Simulation summary

According to EAM (force field), trigonal Ag2Al3 (P-3m1) has a cell volume V of 96.56 Å³ and a number of atoms in the cell of 5.
According to r2SCAN, orthorhombic Ti5C2S (Pmmn) has a cell volume V (32 atoms) of 436.2 Å³.
At the BLYP level, trigonal Hf3ZrIn2C2 (P3m1) shows a cell volume V of 149.5 Å³ and a number of formula units Z of 1.
According to r2SCAN, SrCu4Sn2 (I4/mcm) has a cell volume V of 518.0 Å³, a number of atoms in the cell of 28 and a volume per atom of 18.50 Å³.
At the PBEsol level, Ag3TlTiS4 (P-43m) shows a cell volume V (9 atoms) of 221.4 Å³ and a volume per atom of 24.60 Å³.
According to PBE+U, orthorhombic Eu2Rh3Sn5 (Cmc21) has a cell volume V (Z = 4) of 901.6 Å³.
According to PBEsol, orthorhombic BeAg2GeSe4 (Ama2) has a cell volume V (32 atoms) of 731.3 Å³.
According to HSE06, ilmenite-type MgSnO3 (R-3) has a cell volume V (hexagonal axes) of 337.2 Å³ and a number of atoms in the cell of 30.
According to r2SCAN, Mg2Hg2STe3 (R3m) has a cell volume V (hexagonal axes) of 767.9 Å³ and a number of formula units Z of 3.
At the r2SCAN level, tetragonal Ba2MnMoO6 (P4/mmm) shows a cell volume V of 133.3 Å³ and a number of atoms in the cell of 10.
At the PBEsol level, tetragonal V3Mn2Fe (P4/mmm) shows a cell volume V of 68.36 Å³ and a number of atoms in the cell of 6.
At the r2SCAN level, Ti5As2S (Pbam) shows a cell volume V (Z = 2) of 249.4 Å³.
At the PET-MAD-S 1.6 (machine-learned potential) level, Ti5Ga6 (Cmmm) shows a cell volume V (22 atoms) of 349.0 Å³.
According to HSE06, tetragonal SrAu2Si2 (I4/mmm) has a cell volume V (Z = 2) of 198.2 Å³ and a volume per atom of 19.82 Å³.
According to SevenNet-l3i5 (machine-learned potential), MgCdZn2Sn2O8 (C2/m) has a cell volume V (28 atoms) of 352.2 Å³.
According to r2SCAN+rVV10, Rb2Sn2Te3 (C2/c) has a cell volume V of 1100 Å³ and a number of formula units Z of 4.
According to r2SCAN, Mg2PdPt (Fm-3m) has a cell volume V (Z = 4) of 248.8 Å³ and a volume per atom of 15.55 Å³.
At the r2SCAN+U level, Zn2FeTa2O8 (C2/c) shows a cell volume V of 591.2 Å³ and a number of atoms in the cell of 52.
According to LDA, TiCuGa2 (Cmcm) has a cell volume V (16 atoms) of 225.5 Å³.
According to HSE12s, C15 ScNi2 has a cell volume V of 321.8 Å³ and a number of atoms in the cell of 24.
According to MACE-MPA-0 (machine-learned potential), rhombohedral LuBiO3 (R3c) has a cell volume V (hexagonal axes, 30 atoms) of 461.2 Å³.
According to HSE06, cubic Nb6MnAl (Pm-3) has a cell volume V (Z = 1) of 132.4 Å³.
According to r2SCAN, cubic CsBeAsO4 (F-43m) has a cell volume V of 447.2 Å³ and a number of atoms in the cell of 28.
According to PBEsol, hexagonal ScC2 (P6/mmm) has a cell volume V (3 atoms) of 24.63 Å³.